Crystal & Space group & System & Method & Work function φ [eV] \\
\hline
titanium silver sulfide (Ti3AgS6) & R-3, no. 148 & (11-20)-oriented surface, film thickness 5.8 Å & DFT-r2SCAN & 5.05 \\